Calculated properties

According to r2SCAN, SrNiAs (P63/mmc, no. 194) has an E_above_hull of 10 meV per atom, an E_coh of 3.98 eV per atom, an electronic density of states at the Fermi level N(EF) of 0.69 per eV per atom, an unenhanced Sommerfeld coefficient γ of 4.92 mJ/(mol K²) and a density ρ of 5.69 g cm⁻³.
At the r2SCAN level, Pt2CoGa (I4/mmm, no. 139) shows an E_above_hull of 2 meV per atom, an E_coh of 5.18 eV per atom, an electronic density of states at the Fermi level N(EF) of 0.25 per eV per atom, an unenhanced Sommerfeld coefficient γ of 2.32 mJ/(mol K²), a density ρ of 15.44 g cm⁻³ and a DFT+SOC formation energy of -0.418 eV per atom.
At the r2SCAN level, Y2B5 (C2/c) shows an E_above_hull of 11 meV per atom, an E_coh of 6.26 eV per atom, an electronic density of states at the Fermi level N(EF) of 0.19 per eV per atom, an unenhanced Sommerfeld coefficient γ of 3.08 mJ/(mol K²) and a density ρ of 4.37 g cm⁻³.
At the a learned potential, quasi-harmonic to first order, at constant pressure, on a structure that the potential relaxed and DFT didn't level, Li2VO3 (C2/c, no. 15) shows a constant-pressure heat capacity at room temperature from a machine-learning potential of 110.4 J/(mol K).
According to PBEsol+DMFT, LaRuC2 (Cmcm, no. 63) has a Sommerfeld constant of 6.132 mJ/(mol K²).
According to a learned potential, quasi-harmonic to first order, at constant pressure, on a structure that the potential relaxed and DFT didn't, LiTi3N4 (Cmmm) has a constant-pressure heat capacity at room temperature from a machine-learning potential of 144.8 J/(mol K).
According to PBEsol+DMFT, TiPtAu (I4mm) has a Sommerfeld constant of 3.729 mJ/(mol K²).
According to r²SCAN+U, BiCoO(PO4) (P21/c) has a S_vib(50 K) of 14.4 J/(mol K), a S_vib(100 K) of 46.4 J/(mol K), a S_vib(200 K) of 109.6 J/(mol K), a S_vib(298 K) of 161.6 J/(mol K), a S_vib(600 K) of 275.2 J/(mol K) and a S_vib(1000 K) of 369.6 J/(mol K).